Calculated properties

r2SCAN+U predicts that Mg2FeO3 (space group Cm) has an effective hole mass along a direction 17° from the a axis of 7.4 m₀ and an effective mass of holes at 17° to the ab-plane normal of 20 m₀.

r2SCAN meta-GGA predicts that Ti₂B₃ (space group Cmcm) has a bulk elastic modulus of 240 GPa.

r2SCAN + SOC gives electrons in half-Heusler RhHfSb (space group F4̄3m) (remark: The undoped crystal's own electrons and holes change the coefficient by 10 μV/K or more up to 10¹⁸ per cm³ at 900 K, and the second set's often at heavier doping and lower temperature too. Those values hang on the gap, and on giving electrons and holes the same relaxation time. HSE06 gives these bands a gap of 1.44 eV) a thermoelectric power at room temperature and a carrier density of 1e+18 cm⁻³ of -643 uV/K, a thermoelectric power at room temperature and a carrier density of 1e+19 cm⁻³ of -445 uV/K, a thermoelectric power at room temperature and a carrier density of 1e+20 cm⁻³ of -251 uV/K and a thermoelectric power at room temperature and a carrier density of 1e+21 cm⁻³ of -91 uV/K.

PBEsol+DMFT at 600 K, paramagnetic predicts that MnSnF4 (space group P-1) has a largest instantaneous local magnetic moment along one axis from DMFT of 4.93 μB, a largest persistent on-site moment along one axis in the paramagnetic DMFT solution of 4.92 μB and a paramagnetic DFT+DMFT gap of 4.57 eV.

r2SCAN+rVV10 gives C₁₀H₁₂BrNO₄ (space group P1̄) a C–H nearest-neighbor distance of 1.08 Å, an O–N nearest-neighbor distance of 1.23 Å, a shortest C–C bond length of 1.38 Å, a C–O nearest-neighbor distance of 1.40 Å and a C–Br nearest-neighbor distance of 1.95 Å.

r2SCAN meta-GGA gives HfLa₃N₄ (space group R3̄m) a magnetic moment per atom of 0.00 μ_B/atom.

rVV10 predicts that Ca₂SrSiCl₂ (space group Immm) has a lowest zone-centre optic mode frequency (negative when imaginary) of 57.83 cm⁻¹.

r2SCAN + SOC predicts that BiPt₅Mn (space group P4/mmm) has a Bi orbital magnetic moment (spin quantization axis along c) of -0.002 μB and a Bi orbital magnetic moment (spin quantization axis along a) of -0.002 μB.

HSE06 hybrid DFT gives CuSrPS₄ (space group I4̄) a computed VBM–CBM gap of 3.15 eV.

r2SCAN+D3 predicts that BaEu2ZnO5 (space group Pnma) has a formation energy of -2.81 eV/atom.

r2SCAN meta-GGA gives Ir₂RhNi (space group I4̄m2) a per-atom electron population of the occupied Ni(3d) states of 8.7, an EF-referenced center of mass of the occupied Ni 3d partial DOS of -2.14 eV, a per-atom electron population of the occupied Rh(4d) states of 8.2, an EF-referenced center of mass of the occupied Rh 4d partial DOS of -3.26 eV, a per-atom electron population of the occupied Ir(5d) states of 7.9 and an EF-referenced center of mass of the occupied Ir 5d partial DOS of -3.68 eV.

r2SCAN+U predicts that Na₅CrP₂O₈F₂ (space group P3̄) has a conduction-band density-of-states effective mass of 20 m₀, a CB effective density of states at room temperature of 2.2e+21 cm^-3, a CB1–CB2 separation within the CBM spin channel of 0.00 eV, a separation between Ec↑ and Ec↓ of 0.74 eV, a hole effective mass of 31 m₀ and a m*_DOS,h of 12 m₀.

r2SCAN+rVV10 predicts that ZrHfSeS₅ (space group Pm) has a Pugh ratio (K/G) of 1.78, a longitudinal wave velocity of 3.85 km s⁻¹, a shear sound velocity of 2.18 km s⁻¹, an average acoustic velocity of 2.43 km s⁻¹, a characteristic Debye temperature Θ of 261 K and a lower limit of lattice thermal conductivity of 0.60 W/(m·K).

Experiment gives ZnGeAs2 (chalcopyrite, I-42d) a density of 5.32 g/cm³. r2SCAN meta-GGA gives ZnGeAs₂ (space group P4̄m2) a D_calc of 5.305 g/cm3, an average nearest-neighbor distance ⟨dNN⟩ of 2.435 Å, a unit-cell parameter a of 3.981 Å, a unit-cell parameter c of 5.685 Å and a minimum pair distance r_min around Zn sites of 2.425 Å.

r2SCAN+D3(BJ) gives a HfS(110) slab (space group I4₁md) (13.1 Å film) a CBM depth below vacuum of 2.77 eV.

DFT (PBEsol) gives the (111) surface of SmTl3 (space group Pm-3m) (5.5 Å film) a surface formation energy of 0.60 J/m^2.

r2SCAN meta-GGA gives a phase III TlNO₃(100) slab (O termination above O and NO₂) a surface formation energy of 0.19 J/m^2.

r2SCAN meta-GGA gives CsNa3Li12Ge4O16 (space group I4/m) a highest polar LO phonon frequency of 831 cm⁻¹.

r2SCAN+rVV10 gives the 121Sb Mössbauer spectrum of SbAt3Br2Cl6 (space group P-1) an antimony isomer shift referenced to InSb of 4.12 mm/s, a Mössbauer quadrupole coupling of antimony of -4.33 mm/s, a Vzz(Sb) of 9.87 ×10²¹ V/m² and a Sb quadrupolar asymmetry parameter ηQ of 0.60.

HSE06 hybrid DFT predicts that Sc_Hf-Lu_Hf in monoclinic HfO₂ has an association energy (Fermi level in the middle of the gap, energy cost of separating the pair) of -0.17 eV, an association energy (Fermi level at the conduction band minimum, energy cost of separating the pair) of -0.17 eV and an association energy (neutral defects, energy cost of separating the pair) of 0.68 eV.

HSE06 hybrid DFT gives Bi₂SnCu (space group I4̄2d) (remark: doubtful: it includes the strain energy of another functional's geometry) a formation energy of 0.19 eV/atom.

r2SCAN meta-GGA predicts that ReNiBa₂O₆ (space group Fm3̄m) has a D_calc of 7.84 g/cm3, a decomposition energy ΔEd (compound minus competing phases) of 30 meV per atom, an E_coh of 5.65 eV/atom and a N(EF) of 0.29 per eV per atom.

PBEsol+DMFT predicts that Ti substituting for Co in B2 CoAl (space group Pm-3m) (1 in 16) has a max. long-lived d moment (PM state) of 0.336 μB and a highest instantaneous on-site magnetic moment of the d electrons of 1.643 μB.

r2SCAN meta-GGA predicts that YNaKF₅ (space group C2/c) has a valence-band separation Ev1 − Ev2 of 0.00 eV.

DD-RSH-CAM gives the point defect Hᵢ in PdCdF₆ (space group R3̄) an ε(1+/0) − Ev of 4.13 eV, an Ec − ε(1+/0) of 3.14 eV, an ε(0/1−) − Ev of 4.96 eV and an Ec − ε(0/1−) of 2.31 eV.

r2SCAN meta-GGA predicts that Nb₃ZnSe₆ (space group P6₃22) has a magnetic moment per atom of 0.00 μ_B/atom.

r2SCAN meta-GGA predicts that the (10-11) surface of millerite (NiS) (space group R3m) (ending in S over Ni) has an E_vac − EF of 5.13 eV.

r2SCAN+rVV10 with HSE06 band edges gives the cubic Ge(100)/L-Mg₂NF(001) heterojunction an Ev(Ge) - Ev(Mg₂NF) of 2.82 eV and an Ec(Ge) - Ec(Mg₂NF) of -0.181 eV.

r2SCAN with HSE06 band edges predicts that the point defect V_As in CdSiAsP (space group I2₁2₁2₁) (in the growth that favours it most) (remark: further charges may be stable) has an E_form at the VBM (q = +3) of 1.58 eV, an E_form at the VBM (q = +2) of 1.66 eV, an E_form at the VBM (q = +1) of 1.71 eV, an E_form at the VBM (q = 0) of 2.25 eV, an E_form at the VBM (q = -1) of 3.11 eV and an E_form at the VBM (q = -2) of 5.02 eV.

r2SCAN meta-GGA gives a random alloy of Y₁.₇₅Gd₀.₂₅O₃ (space group Ia3̄) a volume per atom of 15.0 Å³ per atom.

r2SCAN with HSE06 band edges predicts that the point defect Si_Mg in clinoenstatite (MgSiO₃) (site 4e at 0.24 0.01 0.46, in the growth that favours it most) (remark: further charges may be stable) has an E_form at the VBM (q = +2) of -4.93 eV, an E_form at the VBM (q = +1) of -0.94 eV and an E_form at the VBM (q = 0) of 3.59 eV.

r2SCAN meta-GGA gives GaBa₂GeP (space group P2₁/m) a κph,a (300 K, r2SCAN BTE) of 1.16 W/(m·K), a r2SCAN lattice thermal conductivity κL in the b direction at room temperature from the phonon Boltzmann equation of 3.38 W/(m·K), a c-axis lattice thermal conductivity at room temperature from the Boltzmann transport equation with r2SCAN of 1.28 W/(m·K), a phonon mean free path at which the normalized cumulative κL reaches 0.5 (BTE with r2SCAN, T = 300 K) of 21.6 nm, a directionally averaged lattice thermal conductivity κl at room temperature for a monoisotopic composition (Peierls–Boltzmann equation, r2SCAN) of 1.98 W/(m·K) and a four-phonon contribution to the total scattering rate of heat-carrying phonons at room temperature (BTE, r2SCAN) of 11.3 %.